Calculated properties

Compound; Symmetry; lab value; Functional; Result
Rb₃Bi₂I₆Br₃; P2₁/c, monoclinic; -; HSE06 hybrid DFT; theoretical least direct gap 3.07 eV
LiSrGaN₂; C2/m, monoclinic; -; HSE06 hybrid DFT; theoretical least direct gap 3.17 eV
AgVO(AsO₄); C2/c, monoclinic; -; HSE06 hybrid DFT; theoretical least direct gap 1.84 eV
BaGa4Se7; Pc; band gap = 2.64 eV; DFT (PBEsol); theoretical least direct gap 1.56 eV
NaLiHfO3; C2/c; -; HSE06 hybrid DFT; "theoretical least direct gap 6.26 eV; theoretical band gap with spin-orbit coupling 6.13 eV; theoretical least direct gap with spin-orbit coupling 6.26 eV"
C₇H₆N₄; P2₁/c, monoclinic; -; HSE06 hybrid DFT; "theoretical least direct gap 4.18 eV; theoretical band gap with spin-orbit coupling 4.18 eV"
RbLiZnPo₂; I4̄m2, tetragonal; -; r2SCAN+rVV10; "theoretical least direct gap 1.16 eV; theoretical band gap with spin-orbit coupling 0.48 eV"
Na₂Rh₂TiO₆; C2/m, monoclinic; -; HSE06 hybrid DFT; "theoretical least direct gap 3.34 eV; theoretical band gap with spin-orbit coupling 3.16 eV"
Ca₃AlN₃; Cmcm, orthorhombic; -; HSE06 hybrid DFT; "theoretical least direct gap 1.28 eV; theoretical band gap with spin-orbit coupling 1.06 eV"
TiVRhIn; F4̄3m, cubic; -; r2SCAN meta-GGA; theoretical least direct gap 0.35 eV
K₂Zn₅P₄; Cmcm, orthorhombic; -; HSE06 hybrid DFT; "theoretical least direct gap 2.08 eV; theoretical band gap with spin-orbit coupling 1.66 eV"
Rb₂NaUBr₆; P2₁/c, monoclinic; -; r2SCAN+U; "theoretical least direct gap 2.63 eV; theoretical band gap with spin-orbit coupling 2.41 eV"